With r2SCAN meta-GGA, we obtain for Zr2Ru3In (P4/mmm) a CIELAB lightness L* of 76, a redness (a*) of 0.00, a b* (CIELAB color) of -1 and a C* (CIELAB color) of 1.

With r2SCAN meta-GGA, we obtain for tetragonal Ca3Pd2Au (P4/mmm) a CIELAB lightness L* of 83, a redness (a*) of 6, a b* (CIELAB color) of 10 and a C* (CIELAB color) of 12.

With r2SCAN meta-GGA, we obtain for monoclinic Y5SeS5 (C2/m) a CIELAB lightness L* of 45, a redness (a*) of 42, a b* (CIELAB color) of 25 and a C* (CIELAB color) of 49.

Calculations on trigonal Nb4In2CN (P-3m1) with r2SCAN meta-GGA yield a CIELAB lightness L* of 75, a redness (a*) of 1, a b* (CIELAB color) of -2 and a C* (CIELAB color) of 3.

With r2SCAN meta-GGA, we obtain for orthorhombic ScAu4In (Cmmm) a CIELAB lightness L* of 79, a redness (a*) of -1, a b* (CIELAB color) of -1 and a C* (CIELAB color) of 2.

Calculations on orthorhombic Ti2Zn5Al (Pbam) with r2SCAN meta-GGA yield a CIELAB lightness L* of 74, a redness (a*) of -2, a b* (CIELAB color) of 8 and a C* (CIELAB color) of 8.

Calculations on orthorhombic MnRhGe (Ima2) with r2SCAN meta-GGA yield a CIELAB lightness L* of 75, a redness (a*) of 3, a b* (CIELAB color) of -3 and a C* (CIELAB color) of 5.

With r2SCAN meta-GGA, we obtain for tetragonal Ca2Pt3AgGe4 (P-4m2) a CIELAB lightness L* of 82, a redness (a*) of 0.00, a b* (CIELAB color) of 14 and a C* (CIELAB color) of 14.

Calculations on tetragonal Hf2ZnIn (I4/mmm) with r2SCAN meta-GGA yield a CIELAB lightness L* of 74, a redness (a*) of 2, a b* (CIELAB color) of 3 and a C* (CIELAB color) of 4.

Calculations on hexagonal La3IrGa3Ge2 (P-62m) with r2SCAN meta-GGA yield a CIELAB lightness L* of 78, a redness (a*) of -2, a b* (CIELAB color) of 0.00 and a C* (CIELAB color) of 2.

Calculations on Mg7Pd (R-3m) with r2SCAN meta-GGA yield a CIELAB lightness L* of 93, a redness (a*) of -1, a b* (CIELAB color) of 0.00 and a C* (CIELAB color) of 1.

With r2SCAN meta-GGA, we obtain for orthorhombic BaAu10Al2 (Fmmm) a CIELAB lightness L* of 87, a redness (a*) of -1, a b* (CIELAB color) of 5 and a C* (CIELAB color) of 5.

With r2SCAN meta-GGA, we obtain for trigonal Zr3CSbN (P-3m1) a CIELAB lightness L* of 82, a redness (a*) of 1, a b* (CIELAB color) of 11 and a C* (CIELAB color) of 11.

Calculations on orthorhombic Cu8AlSi2 (Immm) with r2SCAN meta-GGA yield a CIELAB lightness L* of 80, a redness (a*) of 4, a b* (CIELAB color) of 5 and a C* (CIELAB color) of 7.

With r2SCAN meta-GGA, we obtain for orthorhombic CaCuZn4 (Pmma) a CIELAB lightness L* of 84, a redness (a*) of 2, a b* (CIELAB color) of -2 and a C* (CIELAB color) of 3.

Calculations on orthorhombic SrTaO3 (Pnma) with r2SCAN meta-GGA yield a CIELAB lightness L* of 62, a redness (a*) of 43, a b* (CIELAB color) of 51 and a C* (CIELAB color) of 67.

Calculations on ZrPd2Au2 (C2/m) with r2SCAN meta-GGA yield a CIELAB lightness L* of 78, a redness (a*) of -4, a b* (CIELAB color) of 4 and a C* (CIELAB color) of 6.

Calculations on rhombohedral LiSn2SeS3 (R-3m) with r2SCAN meta-GGA yield a CIELAB lightness L* of 56, a redness (a*) of -2, a b* (CIELAB color) of -6 and a C* (CIELAB color) of 6.

Calculations on La3Cu6Ga5 (Immm) with r2SCAN meta-GGA yield a CIELAB lightness L* of 79, a redness (a*) of 0.00, a b* (CIELAB color) of 1 and a C* (CIELAB color) of 1.

With r2SCAN meta-GGA, we obtain for cubic MnNiPdGa (F-43m) a CIELAB lightness L* of 73, a redness (a*) of 0.00, a b* (CIELAB color) of 1 and a C* (CIELAB color) of 1.

With r2SCAN meta-GGA, we obtain for monoclinic MgPd4Pt3 (C2/m) a CIELAB lightness L* of 85, a redness (a*) of 1, a b* (CIELAB color) of 3 and a C* (CIELAB color) of 4.

Calculations on hexagonal ScNi5 (P6/mmm) with r2SCAN meta-GGA yield a CIELAB lightness L* of 83, a redness (a*) of 0.00, a b* (CIELAB color) of 3 and a C* (CIELAB color) of 3.

With r2SCAN meta-GGA, we obtain for orthorhombic Sr3Au2In3 (Cmcm) a CIELAB lightness L* of 79, a redness (a*) of -2, a b* (CIELAB color) of 7 and a C* (CIELAB color) of 7.

With r2SCAN meta-GGA, we obtain for orthorhombic Ru2AlP (Cmcm) a CIELAB lightness L* of 74, a redness (a*) of 1, a b* (CIELAB color) of 6 and a C* (CIELAB color) of 7.

With r2SCAN meta-GGA, we obtain for monoclinic Zr2Au6Zn (C2/m) a CIELAB lightness L* of 77, a redness (a*) of -3, a b* (CIELAB color) of 1 and a C* (CIELAB color) of 3.

Calculations on orthorhombic SrPdCu2 (Pmmn) with r2SCAN meta-GGA yield a CIELAB lightness L* of 76, a redness (a*) of 3, a b* (CIELAB color) of 2 and a C* (CIELAB color) of 3.

Calculations on Ca2MgPd3Ga4 (P-4m2) with r2SCAN meta-GGA yield a CIELAB lightness L* of 90, a redness (a*) of -2, a b* (CIELAB color) of 13 and a C* (CIELAB color) of 14.

Calculations on monoclinic Mg2ZrPd8 (C2/m) with r2SCAN meta-GGA yield a CIELAB lightness L* of 80, a redness (a*) of 1, a b* (CIELAB color) of -1 and a C* (CIELAB color) of 2.

Calculations on tetragonal CaAg4In4 (I4/m) with r2SCAN meta-GGA yield a CIELAB lightness L* of 89, a redness (a*) of -3, a b* (CIELAB color) of -1 and a C* (CIELAB color) of 3.

With r2SCAN meta-GGA, we obtain for K2Mg5In3 (I4/mmm) a CIELAB lightness L* of 83, a redness (a*) of 6, a b* (CIELAB color) of -10 and a C* (CIELAB color) of 11.

With r2SCAN meta-GGA, we obtain for hexagonal La2PtIn3 (P6_3/mmc) a CIELAB lightness L* of 81, a redness (a*) of -1, a b* (CIELAB color) of 4 and a C* (CIELAB color) of 4.

Calculations on Ag3ZnGaAl (P21/m) with r2SCAN meta-GGA yield a CIELAB lightness L* of 91, a redness (a*) of 0.00, a b* (CIELAB color) of 3 and a C* (CIELAB color) of 3.